Calculations on Cr5Rh [Cmmm] with r²SCAN yield a net magnetic moment per f.u. of 3.2 μ_B.